Computed values

Calculations on Nb4Co5Bi5 in I-4, tetragonal (at 300 K) with r²SCAN yield a frequency below which heat is carried (50%) of 44 cm-1 and a frequency below which heat is carried (90%) of 98 cm-1.
With PBEsol, we obtain for Ba3HfTi2O9 in Amm2, orthorhombic (-1.5% biaxial strain in the (010) plane) a volume of 13.0 Å³ per atom.
With PBEsol, we obtain for LuBiO2 in R-3m, rhombohedral (-1.5% uniaxial strain along [0001]) a volume of 17.2 Å³ per atom.
With r²SCAN, we obtain for Mg2Hg2Se3Te in R3m, rhombohedral (on the lattice of Cd2Hg2Se3Te) a mean distance to the nearest neighbour of 2.663 Å and a mean distance from the Mg site to its 4 nearest neighbours of 2.689 Å.
With r²SCAN, we obtain for PtAgAu2 in P4/mmm, tetragonal a formation energy of -0.01 eV per atom.
Calculations on YZrCu2Al2 in P-6m2 with PBEsol (remark: without LO-TO splitting) yield a highest zone-center phonon of 324 cm⁻¹.
With r²SCAN, we obtain for La3Pt4Al2 in C2/m, monoclinic a mean Bader charge (La) of 1.52 e, a mean Bader charge (Pt) of -1.93 e and a mean Bader charge (Al) of 1.58 e.
Calculations on Sr3Zr2O7 in Ccce, orthorhombic with HSE06 yield a calculated band gap of 5.44 eV.
With r²SCAN, we obtain for barium cuprate (BaCuO2) in P4/mmm, tetragonal a mean Bader charge (Ba) of 1.52 e, a mean Bader charge (Cu) of 0.98 e and a mean Bader charge (O) of -1.25 e.
Calculations on Nb6FeBi2 in P-62m with HSE06 yield a volume of 18.6 Å³ per atom.
With optB88-vdW, we obtain for MgSn3PbSe5 in Cm, monoclinic (-0.5% uniaxial strain along [001]) a calculated band gap of 0.30 eV.
With r²SCAN, we obtain for Be3ZnTe4 in P-43m, cubic a mean electronic relative permittivity of 7.118, a long-wavelength refractive index (mean over directions) of 2.668 and a birefringence (extraordinary less ordinary index) of 0.000.